With r2SCAN+rVV10, we obtain for Pt2NiTa [#139] a total spin moment of 0.00 μB per formula unit.
With DFT-PBEsol, we obtain for Sc4TiVPd6 [C2/m] (remark: another spin order may be lower) a magnetic moment of 2.98 μB/formula unit.
With DFT-r2SCAN, we obtain for BiSc4S2 [#63] a total spin moment of 0.00 μB/formula unit.
Calculations on MoTi2B4C [#160] with DFT-r2SCAN yield a magnetic moment per formula unit of 0.00 μB.
Calculations on FeK2P2 [#72] with DFT-r2SCAN yield a total magnetic moment of 0.00 μB per formula unit.
Calculations on Sc7Zn2B10 [Cmmm] with DFT-r2SCAN yield a magnetic moment of 0.00 μB per formula unit.
With DFT-r2SCAN, we obtain for Si3B3O9N [P-6c2] a net moment per formula unit of 0.00 μB.
Calculations on Cu4Ti3 [#139] with LAK yield a total spin moment per formula unit of 0.44 μB.
With DFT-PBEsol, we obtain for MgTh [#129] a magnetic moment per formula unit of 0.00 μB.
Calculations on TiZrBa2O6 [#225] with B3LYP yield a net magnetic moment of 0.00 μB/formula unit.
Calculations on PtPd4Ba8 [#166] with DFT-r2SCAN yield a magnetic moment of 0.53 μB per formula unit.
With DFT-PBE, we obtain for Co2Fe3MnSi2 [#115] a total spin moment per formula unit of 8.99 μB.